Simulation summary

Compound; Symmetry; Method; Result
YScAlN3; P3m1; DFT (r2SCAN); "unit-cell volume 68.54 Å³; number of atoms in the cell 6"
wurtzite ZnTe; P63mc; SOGGA; unit-cell volume (4 atoms) 110.4 Å³
Mg2SnGeO6; R3; rigid-ion Morse (force field); "unit-cell volume (hexagonal axes) 316.1 Å³; number of atoms in the cell 30"
HfPd2Pt6; P63/mcm; DFT (r2SCAN); "unit-cell volume (Z = 2) 280.1 Å³; volume per atom 15.56 Å³"
BaW6Br11Cl3; R3; DFT (r2SCAN); "unit-cell volume (hexagonal axes) 2021 Å³; number of atoms in the cell 63; volume per atom 32.08 Å³"
SrCa2F6; P-31m; DFT (r2SCAN); unit-cell volume (9 atoms) 151.2 Å³
SmTaO4; C2/c; DFT (r2SCAN); unit-cell volume (Z = 4) 308.6 Å³
Hf6Rh4Au3Sn7; R3; DFT (r2SCAN); unit-cell volume (hexagonal axes, 60 atoms) 1334 Å³